[an independent-particle absorption spectrum (r²SCAN+rVV10, shifted to HSE06's gap)] Ga8Sn3Te17 (space group P4): static birefringence Δn (IPA) = 0.252, difference in optical absorption threshold between polarizations = 0.46 eV, independent-particle refractive index in the long-wavelength limit = 3.56, high-frequency dielectric constant ε∞ in the independent-particle approximation = 12.66, photovoltaic efficiency limit for an absorber thickness of 50 nm = 13.9 %, calculated absorption onset offset E_onset − Eg = 0.28 eV